- Ba4Mo5O15 in P4/m: r2SCAN total magnetic moment per atom 0.00 μB per atom
- crystal of SnO with lithium doping of 10^15.8 per cm³, thermally annealed at 275 °C following 400 °C growth at anion share 1 under hydrogen at 10^−2.5 bar: VASP (PBEsol with hybrid band edges) (remark: hydrogen from H2 or its compound with the anion, whichever gives it the lower chemical potential) log10 of the p-type carrier density in 1/cm³ 16.28, decimal logarithm of the solubility in atoms per cubic centimetre 18.50, supersaturation of the dopant -0.389 eV
- ZrInN2 in P4/mmm, 1 + 1 superlattice: r2SCAN V/N 12.6 Å3/atom
- LiCu3P8 in P-1: HSE06 V/N 16.6 Å3/atom
- Cd3TeO6 in R3: r2SCAN theoretical E_gap 1.28 eV
- Ga2BAs2O8(AsO4) in C2, gap: G0W0: the Bethe-Salpeter equation (on r²SCAN's bands, from G0W0's gap) theoretical E_opt (lowest bright exciton, QP gap from G0W0) 6.62 eV
- Ba2N in R-3m, +1.2% biaxial strain in the (0001) plane: PBE D(E) averaged from about 0.2 eV below to about 0.2 eV above E_F 0.600 states/eV per atom, mean Fermi velocity ⟨v_F⟩ 2.831 10⁵ m/s
- L1₁-ordered PtCu: r2SCAN (ρλ)_ab 6.560 10⁻¹⁶ Ω m², ρ × λ parallel to the c axis 15.27 10⁻¹⁶ Ω m²